Computed values

TiAlSi (P-62m) | r2SCAN | theoretical density: 3.813 g/cm^3 | average nearest-neighbor distance: 2.504 angstrom | unit-cell edge length a: 6.605 angstrom | cell parameter along the c axis: 3.560 angstrom | average distance from the Ti site to its 11 nearest neighbors: 2.796 angstrom
NiTc<sub>2</sub>U (I4/mmm), spin-restricted | r2SCAN | theoretical density: 13.58 g/cm^3 | cohesion energy: 5.59 eV atom⁻¹ | density of states at the Fermi level: 1.837 per eV per atom
Li<sub>5</sub>N<sub>2</sub>Ni (P-3m1) | PBEsol | theoretical density: 2.36 g/cm^3 | decomposition energy (negative if stable): 27 meV atom⁻¹ | density of states at the Fermi level: 0.28 per eV per atom
inverse spinel magnesium orthostannate (Imma) | r2SCAN | theoretical density: 4.76 g/cm^3 | decomposition energy (negative if stable): 10 meV atom⁻¹ | cohesion energy: 5.08 eV atom⁻¹ [lab value: Mg2SnO4 (Fd-3m): density 4.74 g/cm³]
PSbTi<sub>2</sub> (P6<sub>3</sub>/mmc) | r2SCAN | theoretical density: 5.72 g/cm^3 | decomposition energy (negative if stable): -62 meV atom⁻¹ | cohesion energy: 4.84 eV atom⁻¹ | density of states at the Fermi level: 0.35 per eV per atom
CdPd<sub>2</sub>V (P4/mmm) | r2SCAN | theoretical density: 10.16 g/cm^3 | average nearest-neighbor distance: 2.705 angstrom | unit-cell edge length a: 2.813 angstrom | cell parameter along the c axis: 7.765 angstrom | average distance from the Cd site to its 12 nearest neighbors: 2.867 angstrom
HgPdSr<sub>2</sub> (P2<sub>1</sub>/m) | r²SCAN+rVV10 | theoretical density: 6.73 g/cm^3 | decomposition energy (negative if stable): 5 meV atom⁻¹ | cohesion energy: 2.85 eV atom⁻¹ | density of states at the Fermi level: 0.64 per eV per atom
AuSbSe (C2/m) | r2SCAN | theoretical density: 8.500 g/cm^3 | average nearest-neighbor distance: 2.614 angstrom | unit-cell edge length a: 11.79 angstrom | lattice parameter b: 4.020 angstrom | cell parameter along the c axis: 6.761 angstrom | cell angle beta (conventional cell): 104.1 deg
CoSc<sub>4</sub>Zn<sub>3</sub> (Im-3m) | r2SCAN | theoretical density: 5.05 g/cm^3 | decomposition energy (negative if stable): 28 meV atom⁻¹ | cohesion energy: 3.52 eV atom⁻¹ | density of states at the Fermi level: 0.70 per eV per atom
Ba2Th2SbAs3 (R-3m) | r²SCAN+rVV10 | theoretical density: 6.79 g/cm^3 | decomposition energy (negative if stable): 37 meV atom⁻¹ | cohesion energy: 5.11 eV atom⁻¹
a-Ge<sub>42</sub>S<sub>28</sub>Se<sub>30</sub> | r²SCAN+rVV10 (remark: a learned potential made the glass) | mass per unit volume: 3.94 g/cm^3
a-Ge<sub>43</sub>S<sub>17</sub>Se<sub>20</sub>Te<sub>20</sub> | r²SCAN+rVV10 (remark: a learned potential made the glass) | density (d): 4.563 g/cm^3 | Young's modulus: 24.511 GPa | average coordination number: 2.830 | mean bond distance: 2.475 angstrom | E<sub>form</sub>: -0.101 eV atom⁻¹
CuO<sub>5</sub>SbZr (P-1) | r²SCAN+rVV10 | theoretical density: 6.53 g/cm^3 | decomposition energy (negative if stable): 85 meV atom⁻¹ | cohesion energy: 5.54 eV atom⁻¹ | density of states at the Fermi level: 0.08 per eV per atom
amorphous Si74La26 oxynitride with 17% N | a learned potential | mass per unit volume: 3.582 g/cm^3 | number density: 70.043 atoms/nm³ | average cation CN: 4.769
BaZrO2Te (P4mm) | r2SCAN | theoretical density: 5.55 g/cm^3 | decomposition energy (negative if stable): 336 meV atom⁻¹ | cohesion energy: 5.88 eV atom⁻¹
antiperovskite Fe<sub>3</sub>NRh (Pm-3m) | r2SCAN | theoretical density: 8.36 g/cm^3 | decomposition energy (negative if stable): 42 meV atom⁻¹ | cohesion energy: 4.98 eV atom⁻¹ | density of states at the Fermi level: 0.61 per eV per atom